Cu2AlGaO4 [P-3m1, #164]; DFT-PBE; unit cell volume: 86.73 Å³; number of atoms in the cell: 8
Hf4Si3Ge [Cmmm, #65]; DFT-PBE; unit cell volume: 291.0 Å³; number of formula units Z: 2
BiCu3SnS4 [P-42m, #111]; r²SCAN+rVV10; unit cell volume (Z = 1): 197.4 Å³
CaPd2Sn [P6_3/mmc, #194]; DFT-PBEsol; unit cell volume: 161.1 Å³; number of formula units Z: 2; volume per atom: 20.13 Å³
K2SCl6 [C2/m, #12]; DFT-r2SCAN; unit cell volume (Z = 2): 459.7 Å³; volume per atom: 25.54 Å³
Ni3O4 [Fd-3m, #227]; PET-OMAD-S (machine-learned potential); unit cell volume: 514.9 Å³; number of formula units Z: 8
NiHgF6 [R-3, #148]; PBEsol+U; unit cell volume (hexagonal axes): 298.8 Å³; number of atoms in the cell: 24; volume per atom: 12.45 Å³
PtAgCuAl [Pmmm, #47]; rev-vdW-DF2; unit cell volume (4 atoms): 58.17 Å³
GaAl2As3 [P3m1, #156]; DFT (LDA); unit cell volume (6 atoms): 133.7 Å³
Ti2MoAl [Fm-3m]; MACE-MPA-0 (machine-learned potential); unit cell volume: 248.8 Å³; number of formula units Z: 4
BaLa2Au [P4mm, #99]; DFT-PBEsol; unit cell volume (Z = 1): 134.2 Å³
Ru4SiPd [P-6m2]; SevenNet-l3i5 (machine-learned potential); unit cell volume: 84.09 Å³; number of formula units Z: 1
NbW8Cd [C2/m, #12]; DFT-r2SCAN; unit cell volume: 658.8 Å³; number of formula units Z: 4
Nb4VMn5 [P4/mmm, #123]; DFT-r2SCAN; unit cell volume (10 atoms): 143.4 Å³
MgGaSiAs3 [C222_1, #20]; r²SCAN+rVV10; unit cell volume (24 atoms): 551.3 Å³
fcc cobalt metal; DFT (LDA); unit cell volume (4 atoms): 40.12 Å³